DFT results

Calculations on NaCaTmF6 [P3] with DFT (r2SCAN) yield a ΔE(VB1–VB2) of 0.01 eV.
Calculations on Cs2ThCl6 [P-3m1] with r²SCAN+rVV10 yield a C11 of 31.4 GPa, a C12 of 12.1 GPa, a C13 of 10.8 GPa, a C33 of 28.2 GPa, a C44 of 8.5 GPa and a C14 of 0.0 GPa.
Calculations on Ti5Mn7 [P-3m1] with DFT (r2SCAN) yield an electronic density of states at the Fermi level N(EF) of 0.65 per eV per atom.
With r²SCAN + SOC, we obtain for Ca2MnTiO6 [I4/m] a magnetic anisotropy constant K of -0.025 MJ/m³ and a magnetocrystalline anisotropy energy of -0.017 meV per magnetic atom.
Calculations on BaCu2V2O8 [I-42d] (at 300 K) with DFT (r2SCAN) yield an intragrain lattice thermal conductivity along a for a grain size of 100 nm of 1.1 W m-1 K-1, a grain-interior phonon thermal conductivity parallel to b at 100 nm grain size of 1.1 W m-1 K-1 and a single-grain lattice thermal conductivity κl (c axis, 100 nm grain) of 2.2 W m-1 K-1.
With r²SCAN+rVV10, we obtain for rhombohedral PdCoO2(01-15)/tetragonal CuAl2(110) an interface separation energy of 3.50 J/m2, a shortest nearest-neighbour distance across the interface of 1.86 Å and a contact potential Vc of -0.180 eV.
With DFT (r2SCAN), we obtain for ScHfCoSi2 [C2/m] a magnitude of CQ(Hf) of 1050 MHz, a position of the highest-frequency peak in the hafnium NQR spectrum of 214 MHz, a Vzz at the Co nucleus of 4.80 ×10²¹ V/m², an EFG asymmetry parameter η at the Co site of 0.84, a magnitude of CQ(Co) of 48.8 MHz and a position of the highest-frequency peak in the cobalt NQR spectrum of 9.67 MHz.
Calculations on ZnSnAsP [I2_12_12_1] with DFT (r2SCAN) yield a clamped-ion dielectric permittivity ε(∞) of 11.9, a vibrational part of the static dielectric constant of 2.24, a refractive index of 3.46, a birefringence magnitude of 0.009, a normal-incidence reflectivity from ε∞ of 0.304 and a high-frequency polarizability α∞ of 17.9 Å³ per formula unit.
With HSE06 + SOC, we obtain for RuAsP [Pmn21] a σaa/τ at zero doping and T = 600 K of 0.00062 ×10¹⁸ per Ω m s, a σaa/τ at zero doping and T = 900 K of 0.030 ×10¹⁸ per Ω m s, an undoped conductivity σ along lattice vector b divided by scattering time τ at 600 K of 0.00061 ×10¹⁸ per Ω m s, an undoped conductivity σ along lattice vector b divided by scattering time τ at 900 K of 0.029 ×10¹⁸ per Ω m s, an intrinsic σ/τ along c at 600 K of 0.00052 ×10¹⁸ per Ω m s and an intrinsic σ/τ along c at 900 K of 0.025 ×10¹⁸ per Ω m s.
With rSCAN, we obtain for L12 CrPt3 [Pm-3m] an electronic density of states near the Fermi level (within about 0.2 eV) of 1.260 states/eV per atom, an average Fermi velocity of 3.042 10⁵ m/s, a spin polarization near EF of 50.29 % and a largest single-site spin moment (m_max) of 2.976 Bohr magnetons. In experiments on it, the ordered moment is 2.22 μB (for Cr, 300 K, ordered alloy).
Calculations on La on Sr's site in SrZnSn(PO4)2 [P-1] (in the growth that favours it most) with r²SCAN with HSE06 band edges yield an E_form (EF at midgap) of 0.67 eV.
With a dielectric-dependent hybrid + SOC, we obtain for the interface of CaHfO3 with YScO3, strained to KTaO3 (001) a VBO (first layer − the second layer) of -0.552 eV, a calculated Eg(first layer) of 6.70 eV and a calculated Eg(second layer) of 6.53 eV.